First-principles data

With r2SCAN meta-GGA, we obtain for Cs3AlGe2O7 [C2/c] a Cs root mean square displacement (1D RMSD) at 0 K of 0.048 Å, an Al root mean square displacement (1D RMSD) at 0 K of 0.047 Å, a Ge root mean square displacement (1D RMSD) at 0 K of 0.039 Å and an O root mean square displacement (1D RMSD) at 0 K of 0.065 Å.
Calculations on Ir6NiW5 [Immm] with r2SCAN meta-GGA yield a mean imaginary dielectric constant ε₂ due to interband transitions at wavelengths of 800 to 2500 nm of 66.
Calculations on Cs2I6MgPb [Fm-3m] with r2SCAN with spin–orbit coupling yield an energy separation of the spin-split valence bands of 0.00 meV, a valence-band spin-splitting coefficient α of 0.00 eV Å, a spin-orbit-induced spin splitting in the conduction band of 0.00 meV and a conduction-band spin-splitting coefficient α of 0.00 eV Å.
Calculations on BeMg4O25Si10 [Cmme] with r2SCAN meta-GGA yield a ρ_calc of 2.32 g/cm3, an energy above the lowest-energy combination of other phases of 38 meV atom⁻¹ and a cohesive energy (E_coh) of 6.21 eV per atom.
With r2SCAN meta-GGA, we obtain for La2ThRe2N6 [I4/mmm] an interband contribution to ε_2 at 0.5 eV of 15, an interband contribution to ε_2 at 0.75 eV of 7.6, an interband contribution to ε_2 at 1 eV of 5.8, an interband contribution to ε_2 at 1.25 eV of 7.8, an interband contribution to ε_2 at 1.5 eV of 11 and an interband contribution to ε_2 at 2 eV of 4.4.
With r2SCAN and r2SCAN+rVV10, we obtain for CuH10C10P2O2I [C2] a frequency of the highest polar LO mode of 3554 cm^-1.
With the study of a defect in HSE06 (with r2SCAN's lattice and size correction), we obtain for a S vacancy defect (Vac_S) in HgInK3S3Te [P21/c] a donor ionisation energy E_C − E_D calculated with HSE06 of 1.93 eV, a HSE06 defect acceptor level above the VBM of 2.16 eV and a depth of the deepest anion vacancy level from the nearest band edge (HSE06) of 0.49 eV.
Calculations on Ti3PdZn4 [P4/mmm] with r2SCAN meta-GGA yield a Pd–Zn nearest-neighbor distance of 2.61 Å and a Ti–Zn nearest-neighbor distance of 2.69 Å.
With r2SCAN meta-GGA, we obtain for Co3Hf2Ni4 [Fmmm] a mean net atomic charge of Hf from Bader analysis of 1.65 e, a mean net atomic charge of Co from Bader analysis of -0.36 e and a mean net atomic charge of Ni from Bader analysis of -0.56 e.
Calculations on Ga6MnN6V11 [P31m] (double counting: following, bands: r2scan, kelvin: 600) with r2SCAN+DMFT at 600 K yield a magnetic-ion share of the DMFT DOS at the gap edge where that share is smaller (0 if gapless or if a wide band sets the gap) of 0.00 %.
With r2SCAN+U, we obtain for the (0001) surface of La2MgVO6 [R-3] (ending in Mg over LaO3, from the bulk band edges) a surface ionization potential of 2.4 eV.
With r2SCAN meta-GGA, we obtain for Co2Sb2Y [P4/nmm] an interband contribution to ε_2 at 0.5 eV of 34, an interband contribution to ε_2 at 0.75 eV of 29, an interband contribution to ε_2 at 1 eV of 22, an interband contribution to ε_2 at 1.25 eV of 18, an interband contribution to ε_2 at 1.5 eV of 17 and an interband contribution to ε_2 at 2 eV of 14.
Calculations on the Cd0.4375Mg0.5625S/In0.1875Al0.6875Ga0.125P interface on a (110) Ge substrate with HSE06 with spin–orbit coupling (remark: this method failed a lab check: barrier for electrons) yield a barrier height for electrons going from Cd0.4375Mg0.5625S to In0.1875Al0.6875Ga0.125P of 0.215 eV.
Calculations on rutile O2Sn (ε_[001] = -2%, uniaxial) with HSE06 hybrid DFT yield a calculated energy band gap of 3.1 eV. Experiment gives unstrained O2Sn (rutile, P42/mnm) a band gap of 3.6 eV (direct, low temperature).
With HSE06 hybrid DFT, we obtain for ScPoBr [Pmmn] a calculated energy band gap of 0.8 eV.
Calculations on C9H14CdN3NaO10 [P-1] with HSE06 hybrid DFT yield a calculated energy band gap of 6.3 eV.
With r2SCAN meta-GGA, we obtain for BiO4Ru [P21/c] a net magnetic moment μ of 0.0 Bohr magnetons per atom.
Calculations on Ca3Zn2 [Immm] with r2SCAN meta-GGA yield a density of electronic states at ε_F of 0.75 per eV per atom.
With HSE06 hybrid DFT, we obtain for O8Sr3Ta2 [C2/c] a calculated minimum vertical gap between the valence and conduction bands of 5.67 eV, a ρ_calc of 6.28 g/cm3 and an energy above the lowest-energy combination of other phases of 48 meV atom⁻¹.
With rev-vdW-DF2, we obtain for Al2Cd2SeTe4 [P-3m1] a heat of formation of -0.4 eV per atom.
Calculations on In3MgSr4 [Im-3m] with r2SCAN meta-GGA yield a ρ_calc of 4.40 g/cm3, an energy above the lowest-energy combination of other phases of 25 meV atom⁻¹, a cohesive energy (E_coh) of 2.45 eV per atom and a D(E_F) of 0.33 per eV per atom.
With r2SCAN with spin–orbit coupling, we obtain for MgMnO12V4 [P1] a magnetic anisotropy constant K of 0.43 MJ/m³, an anisotropy energy E_ani of 0.26 meV per magnetic atom, a μ₀H_K of 3.6 T, a magnetic hardness parameter √(K/(μ₀M_s²)) of 2.43, an upper limit of the energy product of 18 kJ/m³ and a total spin magnetisation (μ₀M_spin) of 0.30 T.
Calculations on C7Cl5N [Pc] with rVV10 yield a calculated minimum direct band gap of 2.845 eV.
Calculations on AlCu2Ir [F-43m] with r2SCAN meta-GGA yield a heat of formation of -0.3 eV per atom.